First-principles data

Task: estimate the SevenNet-l3i5 (machine-learned potential) result for Pd3Pt9Al4 (Amm2, orthorhombic).
Answer: volume 15.1 Å³ per atom